Q: What does HSE06 give for vanadium replacing Sn in kesterite Cu₂BeSnSe₄?
A: The (0/−) defect level above the top of the valence band is 0.16 eV and the (0/−) defect level below the bottom of the conduction band is 1.04 eV.

Q: What does r2SCAN with HSE06 band edges give for F vacancy in CaMg(AsO4)F (C2/c)?
A: The (+/−) defect level above the top of the valence band is 4.11 eV and the (+/−) defect level below the bottom of the conduction band is 2.20 eV.

Task: estimate the r2SCAN with HSE06 band edges result for P in an interstitial position in beta-trisilicon tetranitride.
Answer: (−/2−) defect level above the top of the valence band 4.36 eV, (−/2−) defect level below the bottom of the conduction band 1.41 eV, (2−/3−) defect level above the top of the valence band 4.37 eV and (2−/3−) defect level below the bottom of the conduction band 1.40 eV

Task: estimate the r2SCAN with HSE06 band edges result for Si replacing Ga in triclinic Ga₇AlO₁₂ (P-1) (2i site at (0.09, 0.09, 0.7)).
Answer: (+/0) defect level above the top of the valence band 4.34 eV and (+/0) defect level below the bottom of the conduction band 0.03 eV

Q: What does r2SCAN with HSE06 band edges give for Al in an interstitial position in baddeleyite-type hafnium(IV) oxide (remark: further charges may be stable)?
A: The (3+/+) defect level above the top of the valence band is 4.36 eV and the (3+/+) defect level below the bottom of the conduction band is 1.33 eV.

Q: What does r2SCAN with HSE06 band edges give for Ga vacancy in monoclinic Ga2S3 (Cc) (site 4a at 0.16 0.4 0.49) (remark: further charges may be stable)?
A: The (2+/+) defect level above the top of the valence band is 0.29 eV, the (2+/+) defect level below the bottom of the conduction band is 2.66 eV, the (+/−) defect level above the top of the valence band is 0.70 eV, the (+/−) defect level below the bottom of the conduction band is 2.24 eV, the (−/3−) defect level above the top of the valence band is 1.43 eV and the (−/3−) defect level below the bottom of the conduction band is 1.52 eV.

Task: estimate the HSE06 result for interstitial S in Ge2SiS4 (P21/c).
Answer: (2+/0) defect level above the top of the valence band 0.35 eV, (2+/0) defect level below the bottom of the conduction band 2.69 eV, (0/2−) defect level above the top of the valence band 2.03 eV and (0/2−) defect level below the bottom of the conduction band 1.01 eV

Q: What does HSE06 give for C replacing Sb in orthorhombic Na₂AuSb (Cmcm) (remark: further charges may be stable)?
A: The (+/0) defect level above the top of the valence band is 0.15 eV and the (+/0) defect level below the bottom of the conduction band is 0.51 eV.

Q: What does DD-RSH-CAM give for a Se-site vacancy in monoclinic Bi₂(SeO₃)₂(SeO₄) (C2/c) (Wyckoff site 8f, x = 0.13, y = 0.43, z = 0.47)?
A: The (2+/+) defect level above the top of the valence band is 0.31 eV and the (2+/+) defect level below the bottom of the conduction band is 5.97 eV.

Q: What does HSE06 give for B replacing Ga adjacent to Be in an interstitial position in gallium mononitride (GaN)?
A: The (2+/0) defect level above the top of the valence band is 2.87 eV and the (2+/0) defect level below the bottom of the conduction band is 0.32 eV.

Task: estimate the r2SCAN with HSE06 band edges result for F replacing S in tetragonal CuMg₂GaS₄ (I-42m).
Answer: (+/0) defect level above the top of the valence band 1.83 eV, (+/0) defect level below the bottom of the conduction band 1.13 eV, (0/−) defect level above the top of the valence band 2.01 eV and (0/−) defect level below the bottom of the conduction band 0.94 eV

Task: estimate the r2SCAN with HSE06 band edges result for O replacing N in orthorhombic InGa₂N₃ (Cmc2₁) (at (0, 0.19, 0.59), Wyckoff 4a).
Answer: (+/0) defect level above the top of the valence band 2.15 eV and (+/0) defect level below the bottom of the conduction band 0.02 eV

Q: What does DD-RSH-CAM give for antisite Nb on the Mg sublattice in columbite-type magnesium metaniobate?
A: The (3+/2+) defect level above the top of the valence band is 4.02 eV, the (3+/2+) defect level below the bottom of the conduction band is 2.51 eV, the (2+/+) defect level above the top of the valence band is 4.61 eV, the (2+/+) defect level below the bottom of the conduction band is 1.92 eV, the (+/0) defect level above the top of the valence band is 4.96 eV and the (+/0) defect level below the bottom of the conduction band is 1.57 eV.

Q: What does HSE06 give for Ca on Sn's site in rutile SnO2 (P42/mnm) (remark: the host may rearrange around Ca_Sn(+2))?
A: The (2+/+) defect level above the top of the valence band is 0.12 eV and the (2+/+) defect level below the bottom of the conduction band is 2.73 eV.

Task: estimate the r2SCAN with HSE06 band edges result for K replacing Ba in orthorhombic barium indium oxide (remark: further charges may be stable).
Answer: (0/−) defect level above the top of the valence band 0.29 eV and (0/−) defect level below the bottom of the conduction band 1.89 eV

Q: What does r2SCAN with HSE06 band edges give for Ba vacancy in Ba4La3F17 (P1) (site 1a at 0.04 0.63 0.79) (remark: further charges may be stable)?
A: The (−/2−) defect level above the top of the valence band is 2.61 eV and the (−/2−) defect level below the bottom of the conduction band is 5.66 eV.

Task: estimate the HSE06 result for Sm replacing W in hexagonal W₂MoSe₂S₄ (P-6m2) (remark: further charges may be stable; 4f levels left out).
Answer: (0/−) defect level above the top of the valence band 0.24 eV and (0/−) defect level below the bottom of the conduction band 1.23 eV

Task: estimate the DD-RSH-CAM result for a Se-site vacancy in triclinic Sb₈Se₃S₉ (P-1) (2i site at (0.27, 0.3, 0.29)) (remark: further charges may be stable).
Answer: (2+/0) defect level above the top of the valence band 1.03 eV and (2+/0) defect level below the bottom of the conduction band 0.62 eV

Q: What does HSE06 give for Sb replacing Zn in zinc monoxide (ZnO) (remark: further charges may be stable)?
A: The (3+/2+) defect level above the top of the valence band is 1.13 eV, the (3+/2+) defect level below the bottom of the conduction band is 1.40 eV, the (2+/+) defect level above the top of the valence band is 1.37 eV, the (2+/+) defect level below the bottom of the conduction band is 1.16 eV and the (+/0) defect level below the bottom of the conduction band is 0.03 eV.

Task: estimate the r2SCAN+rVV10 with HSE06 band edges result for antisite Sn on the Ba sublattice in orthorhombic Ba₃SnTeS₄ (Cmcm) (4c site (0, 0.05, 0.25)) (remark: further charges may be stable; From another starting structure this defect rearranged the whole cell, so a lower form exists, its energies are upper limits, and its levels may be wrong).
Answer: (2+/+) defect level above the top of the valence band 0.10 eV, (2+/+) defect level below the bottom of the conduction band 2.66 eV, (+/0) defect level above the top of the valence band 0.39 eV and (+/0) defect level below the bottom of the conduction band 2.37 eV

Q: What does PBE0 give for N on O's site next to Zn on Al's site in alpha-Al2O3 (R-3c) (remark: N_O–Zn_Al(+4) may not be converged; the host may rearrange around N_O–Zn_Al(+3))?
A: The (4+/3+) defect level above the top of the valence band is 0.50 eV.

Q: What does HSE06 give for Ce replacing Ti in α-titanium nitride iodide (Pmmn) (remark: further charges may be stable)?
A: The (2+/0) defect level above the top of the valence band is 0.08 eV and the (2+/0) defect level below the bottom of the conduction band is 0.47 eV.

Q: What does HSE06 give for H in an interstitial position in perovskite barium zirconium trisulfide (Pnma)?
A: The (+/0) defect level above the top of the valence band is 1.81 eV and the (+/0) defect level below the bottom of the conduction band is 0.00 eV.

Task: estimate the HSE06 result for Cl replacing O in scheelite-type barium tungsten oxide (I4₁/a).
Answer: (+/0) defect level above the top of the valence band 3.90 eV, (+/0) defect level below the bottom of the conduction band 2.42 eV, (0/−) defect level above the top of the valence band 5.37 eV and (0/−) defect level below the bottom of the conduction band 0.95 eV

Task: estimate the HSE06 result for a B-site vacancy in h-boron nitride (P6₃/mmc) (remark: v_B can rearrange into a lower defect).
Answer: (0/−) defect level above the top of the valence band 1.60 eV, (0/−) defect level below the bottom of the conduction band 3.95 eV, (−/2−) defect level above the top of the valence band 3.88 eV and (−/2−) defect level below the bottom of the conduction band 1.67 eV